formula  space group  theory  remark  ΔH_f [eV atom⁻¹]
CsTl₂MnI₈  No. 10  r2SCAN+U+rVV10  -  -0.70
Ni₂In₅  No. 12  OFR2  doubtful: it includes the strain energy of another functional's geometry  0.06
ScMg₂Zn₉  No. 166  DFT (r2SCAN)  -  -0.21
LuZnSbO  No. 129  mBEEF  doubtful: it includes the strain energy of another functional's geometry  -1.71